Computed values

* YScSb (space group P4/nmm): PET-MAD-S 1.6 (machine-learned potential) compression modulus 67 GPa
* ScZr3C3 (space group C2/m): r2SCAN+rVV10 compression modulus 159 GPa